Simulation summary

Crystal; Symmetry; System; Functional; Remark; Result
α-quartz germanium dioxide; -; Ru_i migration, q=+1, unpaired electrons: 3; DFT-r2SCAN; -; "energy barrier for migration along [0 0 1] 0.23 eV; 3D migration energy E_m (upper bound) 0.88 eV"
Ga2O3; -; Al migration by the interstitial mechanism, β-phase, charge +3; RPA+ on HSE06's orbitals; this method missed its lab check; migration energy barrier in the [0 0 1] direction 0.75 eV
La2O3; P-3m1; F migration by the interstitial mechanism, hexagonal, charge -1; DFT-HSE06; -; barrier to migration along the (0 0 1) plane 0.94 eV
monoclinic hafnium oxide; -; Be_i migration, q=+2; DFT-r2SCAN; -; "energy barrier for migration along [0 0 1] 0.59 eV; E_m in the (1 0 0) plane (upper bound) 0.68 eV; 3D migration energy E_m (upper bound) 3.01 eV"